Calculated properties

PS₃Zn [P-1] by rVV10 => cell volume 215.6 Å³, number of formula units Z 2, volume per atom 21.56 Å³
Ge₅O₄Rb₂₁ [I-4] by DFT (PBEsol) => volume of the conventional unit cell 3407 Å³, number of formula units Z 2
Hf₃Mn₂MoN₃ [P4/mmm] by r2SCAN meta-GGA => unit cell volume 111.4 Å³, number of atoms in the cell 9
LiNaSe₂ [P3m1] by PET-OMAD-S (machine-learned potential) => unit cell volume 175.0 Å³, number of formula units Z 2
N₅Nb₂Ti₂V [P3m1] by PET-OMAD-S (machine-learned potential) => conventional cell volume (Z = 1) 97.51 Å³
ClGaS [Amm2] by SCAN+rVV10 => cell volume V (Z = 2) 151.6 Å³
Co₃O₇PbY [Cm] by PBE+U => cell volume V (48 atoms) 673.0 Å³
As₅Ga₄In₂P [P3m1] by WC => volume of the conventional unit cell (12 atoms) 293.8 Å³, volume per atom 24.48 Å³
O₆Rh₂W [P4₂/mnm] by B3LYP => unit cell volume (18 atoms) 198.5 Å³
MoO₂Se [P4/mmm] by DFT (PBE) => volume of the conventional unit cell 73.18 Å³, number of formula units Z 1
LaNNiSi [P4/nmm] by SevenNet-0 (machine-learned potential) => cell volume V (Z = 2) 122.5 Å³
OTi₂Zn [Cmcm] by r2SCAN meta-GGA => volume of the conventional unit cell 200.7 Å³, number of formula units Z 4
CdSb₄Sn₂Zn [I-4] by HSE06 hybrid DFT => unit-cell volume 529.8 Å³, number of formula units Z 2
Ag₂AlLa₂ [Immm] by DFT-LDA => unit-cell volume 241.1 Å³, number of atoms in the cell 10
BaGe₂PbRh [Fmm2] by WC => unit-cell volume 471.2 Å³, number of atoms in the cell 20
GaLaO₃ [Pcca] by r²SCAN+rVV10 => volume of the conventional unit cell 280.6 Å³, number of formula units Z 4, volume per atom 14.03 Å³